Simulation summary

HgGa4As4Se (R3m, no. 160), evaluated at temperature T = 600 K / r2SCAN+rVV10 / median speed of heat-carrying phonons along the lowest-κ direction 1.3 km s⁻¹ / τ_median of heat carriers along the axis of smallest κ 3.9 ps
potassium chromium tin sulfide (KCrSnS4) (Pm, no. 6), evaluated at temperature T = 600 K / r²SCAN / median speed of heat-carrying phonons along the lowest-κ direction 1.7 km s⁻¹ / τ_median of heat carriers along the axis of smallest κ 7.2 ps
CuAlP2Se6 (R3), at 600 K / r2SCAN+rVV10 / median speed of heat-carrying phonons along the lowest-κ direction 1.5 km s⁻¹ / τ_median of heat carriers along the axis of smallest κ 11 ps
manganese phosphorus trisulfide (R-3, no. 148), evaluated at temperature T = 600 K / r2SCAN+rVV10 / median velocity of phonons carrying heat along the best-conducting direction 2.9 km s⁻¹ / median relaxation time τ of the heat carriers in the direction of maximum thermal conductivity 5.0 ps
gallium selenide (P-6m2, no. 187), evaluated at temperature T = 300 K / r2SCAN+rVV10 / median velocity of phonons carrying heat along the best-conducting direction 1.8 km s⁻¹ / median relaxation time τ of the heat carriers in the direction of maximum thermal conductivity 46 ps
La(SO4)Cl (P21/c, no. 14), evaluated at temperature T = 300 K / r²SCAN / median velocity of the phonons responsible for heat conduction 1.9 km s⁻¹
silver manganese oxide (AgMn3O8) (C2/m, no. 12), evaluated at temperature T = 300 K / r2SCAN+U / median velocity of phonons carrying heat along the best-conducting direction 2.1 km s⁻¹ / median relaxation time τ of the heat carriers in the direction of maximum thermal conductivity 4.3 ps
KGeON (Pca21, no. 29), evaluated at temperature T = 600 K / r²SCAN / median speed of heat-carrying phonons along the lowest-κ direction 1.8 km s⁻¹ / τ_median of heat carriers along the axis of smallest κ 3.6 ps
FeAsO4 (P-1), at 300 K / r2SCAN+U / median velocity of phonons carrying heat along the best-conducting direction 2.2 km s⁻¹ / median relaxation time τ of the heat carriers in the direction of maximum thermal conductivity 15 ps
V2O3F (Amm2, no. 38), evaluated at temperature T = 600 K / r2SCAN+U / median speed of heat-carrying phonons along the lowest-κ direction 2.5 km s⁻¹ / τ_median of heat carriers along the axis of smallest κ 2.4 ps
cobalt platinum oxide (CoPt3O8) (R-3m, no. 166), evaluated at temperature T = 300 K / r2SCAN+rVV10 / median speed of heat-carrying phonons along the lowest-κ direction 1.1 km s⁻¹ / τ_median of heat carriers along the axis of smallest κ 65 ps
La4O4Se3 (Amm2, no. 38), evaluated at temperature T = 600 K / r²SCAN / median velocity of phonons carrying heat along the best-conducting direction 1.7 km s⁻¹ / median relaxation time τ of the heat carriers in the direction of maximum thermal conductivity 3.7 ps
UB2O6 (C2/c), at 300 K / r2SCAN+rVV10 / median velocity of the phonons responsible for heat conduction 3.5 km s⁻¹
nickel oxide (Ni5O8) (C2/m, no. 12), evaluated at temperature T = 600 K / r2SCAN+U / median speed of heat-carrying phonons along the lowest-κ direction 2.5 km s⁻¹ / τ_median of heat carriers along the axis of smallest κ 15 ps
nickel metaphosphate (C2/c, no. 15), evaluated at temperature T = 600 K / r2SCAN+U / median speed of heat-carrying phonons along the lowest-κ direction 2.3 km s⁻¹ / τ_median of heat carriers along the axis of smallest κ 5.4 ps
Ca2BiO2(AsO4) (Cmc21, no. 36), evaluated at temperature T = 300 K / r²SCAN / median speed of heat-carrying phonons along the lowest-κ direction 1.7 km s⁻¹ / τ_median of heat carriers along the axis of smallest κ 5.0 ps
manganese(IV) sulfate (C2/m, no. 12), evaluated at temperature T = 300 K / r2SCAN+U+rVV10 / median speed of heat-carrying phonons along the lowest-κ direction 1.2 km s⁻¹ / τ_median of heat carriers along the axis of smallest κ 4.3 ps
K3Ta3O6(BO3)2 (P-62m, no. 189), evaluated at temperature T = 300 K / r²SCAN / median speed of heat-carrying phonons along the lowest-κ direction 2.2 km s⁻¹ / τ_median of heat carriers along the axis of smallest κ 2.5 ps
Ti5Al2C3 MAX phase, evaluated at temperature T = 300 K / r²SCAN / median velocity of phonons carrying heat along the best-conducting direction 2.7 km s⁻¹ / median relaxation time τ of the heat carriers in the direction of maximum thermal conductivity 12 ps
HgGa4P4Se (R3m, no. 160), evaluated at temperature T = 600 K / r²SCAN / median velocity of phonons carrying heat along the best-conducting direction 1.8 km s⁻¹ / median relaxation time τ of the heat carriers in the direction of maximum thermal conductivity 4.5 ps
D022 titanium trialuminide, evaluated at temperature T = 600 K / r²SCAN / median velocity of phonons carrying heat along the best-conducting direction 2.8 km s⁻¹ / median relaxation time τ of the heat carriers in the direction of maximum thermal conductivity 4.0 ps
barium gallium tin phosphide (Ba2GaSnP) (P21/m, no. 11), evaluated at temperature T = 300 K / r2SCAN+rVV10 / median speed of heat-carrying phonons along the lowest-κ direction 1.1 km s⁻¹ / τ_median of heat carriers along the axis of smallest κ 18 ps
ZnAl2SiO6 (C2/c), at 300 K / r²SCAN / median speed of heat-carrying phonons along the lowest-κ direction 2.0 km s⁻¹ / τ_median of heat carriers along the axis of smallest κ 7.4 ps
ekanite (Ca2ThSi8O20), evaluated at temperature T = 300 K / r²SCAN / median velocity of the phonons responsible for heat conduction 2.0 km s⁻¹